Computed values

According to r2SCAN+rVV10 with HSE06 band edges, monolayer GaTe contacted by Pt(110) (remark: this method failed a lab check: a barrier's change between two contacts, against spectra) has an electron barrier height of 0.884 eV and a hole barrier height of 1.24 eV.

At the r2SCAN with hybrid band edges level, amorphous Sr0.7Al0.3O1.15 on 4H-SiC (remark: a learned potential made the glass; this method failed a lab check: barrier for electrons) shows a conduction band offset Ec(Sr0.7Al0.3O1.15) − Ec(4H-SiC) of 0.294 eV.